Calculated properties

| Compound | Symmetry | Theory | Remark | Result |
|---|---|---|---|---|
| orthorhombic Hf₂LaNaO₆ | No. 44 | r2SCAN+rVV10 | - | net moment 0.00 μB per formula unit |
| hexagonal Dy₃In₃Rh₂ | No. 189 | r²SCAN | 4f moments left out | total magnetic moment per formula unit 0.00 μB |